Simulation summary

r²SCAN+rVV10 gives Cs4USe5 (I4) a highest phonon frequency ω_max of 235 cm-1, a highest LO phonon frequency at Γ of 235 cm-1, an average phonon frequency ⟨ω⟩ of 92 cm-1, a Debye temperature from the mean lattice vibrational frequency of 177 K, a largest phonon band gap of 46 cm-1 and a zero-point vibrational energy of 17.1 meV per atom.
r²SCAN+U gives Cr2PtO6 (Pnnm, orthorhombic) (remark: may be too low, without LO-TO splitting) a highest phonon frequency ω_max of 675 cm-1.
r²SCAN+rVV10 predicts that AgMn2InSe4 (I-42m) has a highest phonon frequency ω_max of 245 cm-1, a highest LO phonon frequency at Γ of 245 cm-1, an average phonon frequency ⟨ω⟩ of 138 cm-1, a Debye temperature from the mean lattice vibrational frequency of 265 K, a largest phonon band gap of 13 cm-1 and a zero-point vibrational energy of 25.7 meV per atom.
DFT-r2SCAN predicts that Sn2Ru3Nb2 (R3m, rhombohedral) has a highest phonon frequency ω_max of 283 cm-1, a highest LO phonon frequency at Γ of 283 cm-1, an average phonon frequency ⟨ω⟩ of 176 cm-1, a Debye temperature from the mean lattice vibrational frequency of 337 K, a largest phonon band gap of 0 cm-1 and a zero-point vibrational energy of 32.7 meV per atom.